Calculated properties

Formula, Symmetry, Case, Functional, Remark, Result
La₂VN₃, "Immm, No. 71", "double counting: fixed, bands: pbesol, kelvin: 600", "PBEsol+DMFT at 600 K with a fixed double counting, paramagnetic", -, "paramagnet's gap by DMFT 0.0 eV; mass enhancement by DMFT 1.27; electronic heat capacity coefficient γ by DMFT, per formula unit 5.5 mJ/(mol K²); paramagnet's largest lasting local moment along one axis by DMFT 0.19 μB; largest instantaneous local moment along one axis by DMFT 1.67 μB"
MgCd₇Te₈, "F-43m, No. 216", "Cd-site vacancy (VCd), site 4b at 0.5 0.5 0.5", r2SCAN+rVV10 with HSE06 band edges, further charges may be stable, zero phonon line (electron capture at charge -1) 1.03 eV; relaxation energy (electron capture at charge -1) 0.32 eV; mean phonon energy (electron capture at charge -1) 11 meV; lower bound on the Huang Rhys factor (electron capture at charge -1) 29.7; classical barrier to nonradiative capture (electron capture at charge -1) 0.41 eV; emission peak if radiative (electron capture at charge -1) 0.72 eV
TaTi₄S₇Se₃, "P3m1, No. 156", -, vdW-DF, doubtful: it includes the strain energy of another functional's geometry, formation energy -1.30 eV/atom
amorphous Al2O3, -, "interstitial Ti, mean over sites", HSE, this method missed its lab check; a learned potential made the glass, vertical level above valence band (charge +3 to +2) 4.54 eV; vertical level below conduction band (charge +3 to +2) 0.93 eV; vertical level above valence band (charge +2 to +3) 1.05 eV; vertical level below conduction band (charge +2 to +3) 4.41 eV; vertical level above valence band (charge +1 to +2) 2.37 eV; vertical level below conduction band (charge +1 to +2) 3.09 eV
inverse perovskite Ba₃GeO, "Pnma, No. 62", "(100) facet, 15.1 Å film", HSE, -, surface ionization energy 1.78 eV
Ba₂IrPtSn₄, "Amm2, No. 38", -, r²SCAN, "metallic, and in good metals electrons carry most of the heat", bulk over shear modulus 2.40; longitudinal sound speed 3.33 km/s; transverse sound speed 1.72 km/s; mean sound speed 1.93 km/s; Debye temperature 191 K; minimum lattice thermal conductivity 0.42 W/(m K)
Dy5Tl3, I4/mcm, -, r²SCAN, -, absorption of a small sphere in water (400 to 700 nm) 21 μm²/μm³; absorption of a small sphere in water (700 to 1350 nm) 5.8 μm²/μm³
CaCuIn2, Cmcm, -, r²SCAN, -, elastic constant (C11) 107 GPa; elastic constant (C12) 36.7 GPa; elastic constant (C13) 47.2 GPa; elastic constant (C22) 92.3 GPa; elastic constant (C23) 23.7 GPa; elastic constant (C33) 109 GPa
LaSc₂Ag, "P4mm, No. 99", -, r²SCAN, -, width of hyperbolic range 0.00 eV; mean interband ε2 from 800 to 2500 nm 45
Na2Sc2PaS6, C2/m, -, r2SCAN shifted to the HSE06 gap, -, calculated onset above band gap 0.05 eV; onset of direct absorption at 10 per μm 1.87 eV; direct absorption at 589 nm 3.5 per μm; efficiency of an ideal solar cell 0.5 μm thick by direct absorption 26.0 %
Sc4RhIr2, R-3m, -, r²SCAN, -, unscreened plasma energy of free electrons 3.72 eV; least unscreened plasma energy over polarisations 3.60 eV; lowest plasmon 11.65 eV; plasmonic quality −ε1/ε2 at 633 nm 0.20; sunlight absorbed by an opaque piece 45 %; daylight through a 10 nm film 30 %
Ba₃SiI₂, "Fddd, No. 70", -, r2SCAN+rVV10, -, bulk over shear modulus 1.79; longitudinal sound speed 2.97 km/s; transverse sound speed 1.68 km/s; mean sound speed 1.87 km/s; Debye temperature 159 K; minimum lattice thermal conductivity 0.29 W/(m K)
Sr2PdLi, P4/mmm, -, vdW-DF2, -, bulk modulus 23 GPa
Ba3MnTi2O9, P63mc, -, r2SCAN+U, -, shear modulus 82.7 GPa; Young's modulus 205 GPa; Poisson ratio 0.24; density 5.99 g/cm³; hydrostatic bulk modulus 132 GPa; universal anisotropy index 0.16
Mn₂Rh₆B, "Fm-3m, No. 225", -, r²SCAN, "metallic, and in good metals electrons carry most of the heat", bulk over shear modulus 2.28; longitudinal sound speed 5.78 km/s; transverse sound speed 3.04 km/s; mean sound speed 3.40 km/s; Debye temperature 427 K; minimum lattice thermal conductivity 1.2 W/(m K)
Ag₂Sc₃AsTe₄, "R-3m, No. 166", -, "r2SCAN+rVV10, Reuss's bound at 300 K", -, Reuss bulk modulus at 300 K by r2SCAN with dispersion forces 56.4 GPa
Ga₄N₂PAs, "P3m1, No. 156", P3m1 order with 40% unlike pairs, r²SCAN, -, lattice constant a 3.551 Å; lattice constant c 11.85 Å; density 5.300 g/cm³; mean distance to the nearest neighbour 2.083 Å
BaB₂SiTe₆, "P1, No. 1", on the lattice of BaB2SiSe6, r²SCAN, -, lowest optical phonon at the zone centre (negative if imaginary) 64.01 cm⁻¹
Ba2Mg6CuZn, Fm-3m, -, r²SCAN, -, nearest neighbours (Mg–Cu) 2.53 Å; nearest neighbours (Mg–Zn) 2.65 Å; nearest neighbours (Ba–Mg) 3.66 Å
Ti4CoCuAl4, P4mm, 2 + 2 superlattice, r²SCAN, -, density 4.764 g/cm³; mean distance to the nearest neighbour 2.647 Å; lattice constant a 2.819 Å; lattice constant c 37.00 Å; mean distance from Co to its 12 nearest neighbours 2.607 Å; mean distance from Cu to its 12 nearest neighbours 2.684 Å
LiSrP₃O₉, "P-1, No. 2", "(001) facet, top layer O, then P, O, O and 2 O", r²SCAN, -, filled surface states above valence top 1.30 eV; tensile surface stress averaged over directions 0.5 N/m
K₃PbSe₃, "C2/m, No. 12", -, r²SCAN, -, formation energy -1.06 eV/atom
CuMn₂P₂N₅, "Cmc2₁, No. 36", -, r2SCAN+U, -, net magnetic moment 0.00 μB/atom
LaFe2PaO8, I-4m2, -, r2SCAN+U, -, energy above hull 193 meV/atom; density 5.94 g/cm³; formation energy with spin-orbit coupling -2.569 eV/atom